Simulation summary

Within r²SCAN with HSE06 band edges, a lithium atom occupying a calcium lattice site (Li<sub>Ca</sub>) in CaIn<sub>2</sub>S<sub>4</sub> in Cccm (remark: further charges may be stable) is found to have a ZPL energy for electron capture by the 0 charge state of 2.59 eV, a structural relaxation energy after a defect of charge 0 captures an electron of 0.75 eV, a mean phonon energy ħω for electron capture at q = 0 of 24 meV, a lower bound to the Huang-Rhys S factor for electron capture at a centre in charge state 0 of 31.6, a classical activation energy for non-radiative electron capture by a centre of charge 0 of 1.13 eV and an E<sub>em</sub> (radiative e⁻ capture, initial charge 0) of 1.84 eV.

Within r²SCAN with HSE06 band edges, a nitrogen atom occupying an oxygen lattice site (N<sub>O</sub>) in Sr<sub>4</sub>O(SeO<sub>3</sub>)Se<sub>2</sub> in Pm (2c position, (x, y, z) = (0.18, 0.14, 0.36)) (remark: further charges may be stable) is found to have a ZPL energy for electron capture by the 0 charge state of 2.55 eV, a structural relaxation energy after a defect of charge 0 captures an electron of 0.78 eV, a mean phonon energy ħω for electron capture at q = 0 of 30 meV, a lower bound to the Huang-Rhys S factor for electron capture at a centre in charge state 0 of 25.5, a classical activation energy for non-radiative electron capture by a centre of charge 0 of 1.01 eV and an E<sub>em</sub> (radiative e⁻ capture, initial charge 0) of 1.77 eV.

Within r²SCAN with HSE06 band edges, a phosphorus atom occupying a zirconium lattice site (P<sub>Zr</sub>) in ordered Hf<sub>0.5</sub>Zr<sub>0.5</sub>O<sub>2</sub> in Cmmm is found to have a ZPL position for hole capture by a center of charge -1 of 2.99 eV, a lattice relaxation energy for hole capture by the -1 charge state of 1.37 eV, a mean phonon energy E<sub>ph</sub> for capture of a hole by the -1 charge state of 73 meV, a Huang–Rhys factor S (lower bound, hole capture, q = -1) of 18.8, a classical hole capture barrier (q = -1) of 0.47 eV and an emission maximum assuming radiative hole capture by a center of charge -1 of 1.61 eV.

Within r²SCAN with HSE06 band edges, a nitrogen-on-chlorine antisite (N<sub>Cl</sub>) in Sr<sub>2</sub>(CN<sub>2</sub>)Cl<sub>2</sub> in C2/m (remark: further charges may be stable) is found to have a ZPL energy for electron capture by the 0 charge state of 2.94 eV, a structural relaxation energy after a defect of charge 0 captures an electron of 1.31 eV, a mean phonon energy ħω for electron capture at q = 0 of 23 meV, a lower bound to the Huang-Rhys S factor for electron capture at a centre in charge state 0 of 57.0, a classical activation energy for non-radiative electron capture by a centre of charge 0 of 0.50 eV and an E<sub>em</sub> (radiative e⁻ capture, initial charge 0) of 1.63 eV.

Within r²SCAN with HSE06 band edges, a native oxygen interstitial (O<sub>i</sub>) in Zn<sub>2</sub>SnO<sub>4</sub> in Cmmm (remark: further charges may be stable) is found to have a ZPL position for hole capture by a center of charge -2 of 2.04 eV, a lattice relaxation energy for hole capture by the -2 charge state of 0.69 eV, a mean phonon energy E<sub>ph</sub> for capture of a hole by the -2 charge state of 55 meV, a Huang–Rhys factor S (lower bound, hole capture, q = -2) of 12.5, a classical hole capture barrier (q = -2) of 0.66 eV and an emission maximum assuming radiative hole capture by a center of charge -2 of 1.35 eV.

Within r²SCAN with HSE06 band edges, a niobium atom occupying a zirconium lattice site (Nb<sub>Zr</sub>) in Pb<sub>3</sub>ZrTi<sub>2</sub>O<sub>9</sub> in Cm is found to have a ZPL position for hole capture by a center of charge 0 of 2.76 eV, a lattice relaxation energy for hole capture by the 0 charge state of 0.37 eV, a mean phonon energy E<sub>ph</sub> for capture of a hole by the 0 charge state of 71 meV, a Huang–Rhys factor S (lower bound, hole capture, q = 0) of 5.2, a classical hole capture barrier (q = 0) of 3.88 eV and an emission maximum assuming radiative hole capture by a center of charge 0 of 2.39 eV.

A native selenium interstitial (Se<sub>i</sub>) in CuTiPSe<sub>5</sub> in P-1 was studied in r²SCAN+rVV10 with HSE06 band edges, where its ZPL energy for electron capture by the +1 charge state equals 0.56 eV, its structural relaxation energy after a defect of charge +1 captures an electron equals 0.31 eV, its mean phonon energy ħω for electron capture at q = +1 equals 19 meV, its lower bound to the Huang-Rhys S factor for electron capture at a centre in charge state +1 equals 15.9 and its classical activation energy for non-radiative electron capture by a centre of charge +1 equals 0.05 eV.

An antimony-on-barium antisite (Sb<sub>Ba</sub>) in BaSb<sub>2</sub>B<sub>2</sub>O<sub>7</sub> in R32 was studied in r²SCAN with HSE06 band edges (remark: further charges may be stable), where its ZPL position for hole capture by a center of charge 0 equals 2.34 eV, its lattice relaxation energy for hole capture by the 0 charge state equals 1.45 eV, its mean phonon energy E<sub>ph</sub> for capture of a hole by the 0 charge state equals 40 meV, its Huang–Rhys factor S (lower bound, hole capture, q = 0) equals 36.3, its classical hole capture barrier (q = 0) equals 0.14 eV and its emission maximum assuming radiative hole capture by a center of charge 0 equals 0.90 eV.

Within r²SCAN with HSE06 band edges, Ta on Pb's site in Pb2ZrTiO6 in R3m (site 3a at 0 0 0) (remark: further charges may be stable) is found to have a ZPL position for hole capture by a center of charge +2 of 3.18 eV, a lattice relaxation energy for hole capture by the +2 charge state of 0.88 eV, a mean phonon energy E<sub>ph</sub> for capture of a hole by the +2 charge state of 67 meV, a classical hole capture barrier (q = +2) of 1.51 eV, an emission maximum assuming radiative hole capture by a center of charge +2 of 2.30 eV and an emission linewidth at 300 K for hole capture by the +2 charge state of 0.62 eV.

Within r²SCAN with HSE06 band edges, a native fluorine interstitial (F<sub>i</sub>) in MgAu<sub>2</sub>F<sub>8</sub> in P2<sub>1</sub>/c is found to have a ZPL position for hole capture by a center of charge -1 of 2.48 eV, a lattice relaxation energy for hole capture by the -1 charge state of 0.78 eV, an emission maximum assuming radiative hole capture by a center of charge -1 of 1.69 eV and an emission linewidth at 300 K for hole capture by the -1 charge state of 0.50 eV.

S on Mo's site in Mo2SeS3 in P3m1 (site 1a at 0 0 0) was studied in r²SCAN+rVV10 with HSE06 band edges (remark: further charges may be stable), where its ZPL position for hole capture by a center of charge -1 equals 0.71 eV, its lattice relaxation energy for hole capture by the -1 charge state equals 0.03 eV, its emission maximum assuming radiative hole capture by a center of charge -1 equals 0.68 eV and its emission linewidth at 300 K for hole capture by the -1 charge state equals 0.10 eV.

A hydrogen interstitial defect (H<sub>i</sub>) in BaAgSeF in P4/nmm was studied in r²SCAN with HSE06 band edges, where its ZPL position for hole capture by a center of charge -1 equals 1.31 eV, its lattice relaxation energy for hole capture by the -1 charge state equals 0.52 eV, its mean phonon energy E<sub>ph</sub> for capture of a hole by the -1 charge state equals 73 meV, its emission maximum assuming radiative hole capture by a center of charge -1 equals 0.79 eV and its emission linewidth at 300 K for hole capture by the -1 charge state equals 0.49 eV.

A lithium atom occupying a zinc lattice site (Li<sub>Zn</sub>) in Zn<sub>2</sub>WO<sub>4</sub> in C2/c was studied in r²SCAN with HSE06 band edges, where its ZPL energy for electron capture by the 0 charge state equals 1.09 eV, its structural relaxation energy after a defect of charge 0 captures an electron equals 0.66 eV, its mean phonon energy ħω for electron capture at q = 0 equals 20 meV, its lower bound to the Huang-Rhys S factor for electron capture at a centre in charge state 0 equals 32.3 and its classical activation energy for non-radiative electron capture by a centre of charge 0 equals 0.07 eV.

Within r²SCAN with HSE06 band edges, a tin atom occupying an indium lattice site (Sn<sub>In</sub>) in Ag<sub>2</sub>InBS<sub>4</sub> in I-4 (remark: further charges may be stable) is found to have a ZPL position for hole capture by a center of charge -1 of 1.45 eV, a lattice relaxation energy for hole capture by the -1 charge state of 0.77 eV, a mean phonon energy E<sub>ph</sub> for capture of a hole by the -1 charge state of 16 meV, a Huang–Rhys factor S (lower bound, hole capture, q = -1) of 47.1, a classical hole capture barrier (q = -1) of 0.15 eV and an emission maximum assuming radiative hole capture by a center of charge -1 of 0.69 eV.

A niobium atom occupying a zirconium lattice site (Nb<sub>Zr</sub>) in ZrS<sub>2</sub> in P6<sub>3</sub>mc was studied in r²SCAN+rVV10 with HSE06 band edges, where its ZPL position for hole capture by a center of charge 0 equals 1.00 eV, its lattice relaxation energy for hole capture by the 0 charge state equals 0.30 eV, its mean phonon energy E<sub>ph</sub> for capture of a hole by the 0 charge state equals 35 meV, its Huang–Rhys factor S (lower bound, hole capture, q = 0) equals 8.7, its classical hole capture barrier (q = 0) equals 0.40 eV and its emission maximum assuming radiative hole capture by a center of charge 0 equals 0.69 eV.

An iodine atom occupying a selenium lattice site (I<sub>Se</sub>) in RuPSe in P2<sub>1</sub>/c was studied in r²SCAN with HSE06 band edges, where its ZPL position for hole capture by a center of charge 0 equals 0.60 eV, its lattice relaxation energy for hole capture by the 0 charge state equals 0.20 eV, its mean phonon energy E<sub>ph</sub> for capture of a hole by the 0 charge state equals 30 meV, its Huang–Rhys factor S (lower bound, hole capture, q = 0) equals 6.5, its classical hole capture barrier (q = 0) equals 0.21 eV and its emission maximum assuming radiative hole capture by a center of charge 0 equals 0.41 eV.

A praseodymium atom occupying a lithium lattice site (Pr<sub>Li</sub>) in LiSi<sub>2</sub>N<sub>3</sub> in Cmc2<sub>1</sub> was studied in r²SCAN with HSE06 band edges, where its ZPL position for hole capture by a center of charge +1 equals 3.92 eV, its lattice relaxation energy for hole capture by the +1 charge state equals 0.75 eV, its mean phonon energy E<sub>ph</sub> for capture of a hole by the +1 charge state equals 82 meV, its Huang–Rhys factor S (lower bound, hole capture, q = +1) equals 9.2, its classical hole capture barrier (q = +1) equals 3.34 eV and its emission maximum assuming radiative hole capture by a center of charge +1 equals 3.17 eV.

Li on Ca's site in titanite-type CaGe2O5 in C2/c was studied in r²SCAN with HSE06 band edges (remark: further charges may be stable), where its ZPL energy for electron capture by the 0 charge state equals 3.23 eV, its structural relaxation energy after a defect of charge 0 captures an electron equals 1.20 eV, its mean phonon energy ħω for electron capture at q = 0 equals 60 meV, its lower bound to the Huang-Rhys S factor for electron capture at a centre in charge state 0 equals 19.8, its classical activation energy for non-radiative electron capture by a centre of charge 0 equals 0.86 eV and its E<sub>em</sub> (radiative e⁻ capture, initial charge 0) equals 2.03 eV.

A niobium atom occupying a titanium lattice site (Nb<sub>Ti</sub>) in TiSn<sub>9</sub>O<sub>20</sub> in C2/m was studied in r²SCAN with HSE06 band edges (remark: further charges may be stable; Its formation energy is below zero at every Fermi level, so either the crystal takes up this defect in bulk, or a competing phase that would limit it isn't listed), where its ZPL position for hole capture by a center of charge 0 equals 2.64 eV, its lattice relaxation energy for hole capture by the 0 charge state equals 0.74 eV, its mean phonon energy E<sub>ph</sub> for capture of a hole by the 0 charge state equals 79 meV, its Huang–Rhys factor S (lower bound, hole capture, q = 0) equals 9.3 and its emission maximum assuming radiative hole capture by a center of charge 0 equals 1.90 eV.

A tin-on-zinc antisite (Sn<sub>Zn</sub>) in Li<sub>2</sub>ZnSnSe<sub>4</sub> in Pc was studied in r²SCAN with HSE06 band edges, where its ZPL position for hole capture by a center of charge 0 equals 1.41 eV, its lattice relaxation energy for hole capture by the 0 charge state equals 0.53 eV, its mean phonon energy E<sub>ph</sub> for capture of a hole by the 0 charge state equals 19 meV, its Huang–Rhys factor S (lower bound, hole capture, q = 0) equals 27.9, its classical hole capture barrier (q = 0) equals 0.37 eV and its emission maximum assuming radiative hole capture by a center of charge 0 equals 0.89 eV.

A tellurium-on-cadmium antisite (Te<sub>Cd</sub>) in Ag<sub>2</sub>CdSiTe<sub>4</sub> in I-42m was studied in r²SCAN+rVV10 with HSE06 band edges, where its ZPL position for hole capture by a center of charge -1 equals 0.79 eV, its lattice relaxation energy for hole capture by the -1 charge state equals 0.38 eV, its mean phonon energy E<sub>ph</sub> for capture of a hole by the -1 charge state equals 8 meV, its classical hole capture barrier (q = -1) equals 0.11 eV, its emission maximum assuming radiative hole capture by a center of charge -1 equals 0.41 eV and its emission linewidth at 300 K for hole capture by the -1 charge state equals 0.33 eV.

Within r²SCAN with HSE06 band edges, an oxygen monovacancy (V<sub>O</sub>) in KScO<sub>2</sub> in R-3m (remark: further charges may be stable) is found to have a ZPL position for hole capture by a center of charge +1 of 2.77 eV, a mean phonon energy E<sub>ph</sub> for capture of a hole by the +1 charge state of 56 meV and an emission maximum assuming radiative hole capture by a center of charge +1 of 1.76 eV.

Within r²SCAN with HSE06 band edges, a titanium atom occupying an aluminum lattice site (Ti<sub>Al</sub>) in Ru<sub>3</sub>Al<sub>2</sub>Si<sub>3</sub> in P-1 (lattice site 2i, frac. coords [0.42, 0.67, 0.06]) (remark: further charges may be stable) is found to have a ZPL energy for electron capture by the +1 charge state of 0.40 eV, a structural relaxation energy after a defect of charge +1 captures an electron of 0.34 eV, a mean phonon energy ħω for electron capture at q = +1 of 23 meV, a lower bound to the Huang-Rhys S factor for electron capture at a centre in charge state +1 of 14.3 and a classical activation energy for non-radiative electron capture by a centre of charge +1 of 0.00 eV.

Within r²SCAN with HSE06 band edges, an antimony atom occupying a tin lattice site (Sb<sub>Sn</sub>) in ZnIn<sub>2</sub>SnP<sub>4</sub> in I-42m is found to have a ZPL position for hole capture by a center of charge 0 of 1.15 eV, a lattice relaxation energy for hole capture by the 0 charge state of 0.23 eV, a mean phonon energy E<sub>ph</sub> for capture of a hole by the 0 charge state of 31 meV, a Huang–Rhys factor S (lower bound, hole capture, q = 0) of 7.6, a classical hole capture barrier (q = 0) of 0.90 eV and an emission maximum assuming radiative hole capture by a center of charge 0 of 0.92 eV.

A sulfur monovacancy (V<sub>S</sub>) in Sr<sub>2</sub>ScGaS<sub>5</sub> in Cmc2<sub>1</sub> (on the 4a site, fractional coordinates 0, 0.29, 0.02) was studied in r²SCAN with HSE06 band edges (remark: further charges may be stable), where its ZPL position for hole capture by a center of charge +1 equals 2.06 eV and its mean phonon energy E<sub>ph</sub> for capture of a hole by the +1 charge state equals 28 meV.

Within DFT-HSE06, a tungsten atom occupying a tantalum lattice site (W<sub>Ta</sub>) in ordered LiTa<sub>0.125</sub>Nb<sub>0.875</sub>O<sub>3</sub> in R3 is found to have a ZPL position for hole capture by a center of charge 0 of 4.17 eV, a lattice relaxation energy for hole capture by the 0 charge state of 1.01 eV, a mean phonon energy E<sub>ph</sub> for capture of a hole by the 0 charge state of 86 meV, a Huang–Rhys factor S (lower bound, hole capture, q = 0) of 11.7, a classical hole capture barrier (q = 0) of 2.47 eV and an emission maximum assuming radiative hole capture by a center of charge 0 of 3.16 eV.

Within r²SCAN+rVV10 with HSE06 band edges, a nitrogen atom occupying a tellurium lattice site (N<sub>Te</sub>) in ZnIn<sub>2</sub>Te<sub>3</sub>Se in P1 (on the 1a site, fractional coordinates 0.39, 0.36, 0.73) (remark: further charges may be stable) is found to have a ZPL energy for electron capture by the 0 charge state of 1.26 eV, a structural relaxation energy after a defect of charge 0 captures an electron of 0.26 eV, a mean phonon energy ħω for electron capture at q = 0 of 23 meV, a lower bound to the Huang-Rhys S factor for electron capture at a centre in charge state 0 of 11.2, a classical activation energy for non-radiative electron capture by a centre of charge 0 of 0.99 eV and an E<sub>em</sub> (radiative e⁻ capture, initial charge 0) of 1.01 eV.

Within r²SCAN with HSE06 band edges, a native germanium interstitial (Ge<sub>i</sub>) in phenacite-type Ge<sub>3</sub>N<sub>4</sub> (remark: further charges may be stable) is found to have a ZPL position for hole capture by a center of charge +1 of 2.27 eV, a lattice relaxation energy for hole capture by the +1 charge state of 0.65 eV, a mean phonon energy E<sub>ph</sub> for capture of a hole by the +1 charge state of 55 meV, a Huang–Rhys factor S (lower bound, hole capture, q = +1) of 11.8, a classical hole capture barrier (q = +1) of 1.00 eV and an emission maximum assuming radiative hole capture by a center of charge +1 of 1.61 eV.

Fe on Al's site in CdAl4Sb4S in R3m (site 3a at 0 0 0.39) was studied in r²SCAN+rVV10 with HSE06 band edges, where its ZPL energy for electron capture by the 0 charge state equals 0.76 eV, its structural relaxation energy after a defect of charge 0 captures an electron equals 0.13 eV, its mean phonon energy ħω for electron capture at q = 0 equals 36 meV, its lower bound to the Huang-Rhys S factor for electron capture at a centre in charge state 0 equals 3.7, its classical activation energy for non-radiative electron capture by a centre of charge 0 equals 0.76 eV and its E<sub>em</sub> (radiative e⁻ capture, initial charge 0) equals 0.63 eV.

Within r²SCAN with HSE06 band edges, a fluorine atom occupying an oxygen lattice site (F<sub>O</sub>) in Y<sub>2</sub>(CO<sub>3</sub>)<sub>3</sub> in I2<sub>1</sub>3 (12b position, fractional coordinates 0.48, 0, 0.25) (remark: further charges may be stable) is found to have a ZPL position for hole capture by a center of charge -1 of 3.98 eV, a lattice relaxation energy for hole capture by the -1 charge state of 1.78 eV, a mean phonon energy E<sub>ph</sub> for capture of a hole by the -1 charge state of 95 meV, a classical hole capture barrier (q = -1) of 0.68 eV, an emission maximum assuming radiative hole capture by a center of charge -1 of 2.20 eV and an emission linewidth at 300 K for hole capture by the -1 charge state of 0.99 eV.

Within r²SCAN with HSE06 band edges, Na on Sr's site in LiSr2(CN2)Br3 in Fd-3m (remark: further charges may be stable) is found to have a ZPL energy for electron capture by the 0 charge state of 3.94 eV, a structural relaxation energy after a defect of charge 0 captures an electron of 0.98 eV, a mean phonon energy ħω for electron capture at q = 0 of 48 meV, a lower bound to the Huang-Rhys S factor for electron capture at a centre in charge state 0 of 20.3, a classical activation energy for non-radiative electron capture by a centre of charge 0 of 2.24 eV and an E<sub>em</sub> (radiative e⁻ capture, initial charge 0) of 2.96 eV.

Within r²SCAN with HSE06 band edges, Cr on Cu's site in SrCuSeF in P4/nmm is found to have a ZPL energy for electron capture by the +1 charge state of 1.67 eV, a structural relaxation energy after a defect of charge +1 captures an electron of 0.30 eV, a mean phonon energy ħω for electron capture at q = +1 of 23 meV, a lower bound to the Huang-Rhys S factor for electron capture at a centre in charge state +1 of 13.2, a classical activation energy for non-radiative electron capture by a centre of charge +1 of 1.56 eV and an E<sub>em</sub> (radiative e⁻ capture, initial charge +1) of 1.37 eV.